According to the study of doping limits (r2SCAN, against HSE06's band edges), InZn3AgS5 in #1 has an n-type doping limit (E_CBM − E_F) of 0.62 eV, a VBM-referenced Fermi energy at the hole-doping limit of 0.73 eV and a max(n-type doping limit below CBM, p-type doping limit above VBM) of 0.73 eV.
According to the study of doping limits (r2SCAN+rVV10, against HSE06's band edges), SnZnCu2TeSe3 in #8 has an n-type doping limit (E_CBM − E_F) of 0.26 eV and a VBM-referenced Fermi energy at the hole-doping limit of -0.14 eV.
According to the study of doping limits (r2SCAN, against HSE06's band edges), CuAl3P2Se2 in P-4m2 has an n-type doping limit (E_CBM − E_F) of 0.783 eV and a VBM-referenced Fermi energy at the hole-doping limit of 0.22 eV.
According to the study of doping limits (r2SCAN+rVV10, against HSE06's band edges), pyrite-type CdS2 in Pa-3 has an n-type doping limit (E_CBM − E_F) of 1.19 eV, a VBM-referenced Fermi energy at the hole-doping limit of -0.82 eV and a max(n-type doping limit below CBM, p-type doping limit above VBM) of 1.19 eV.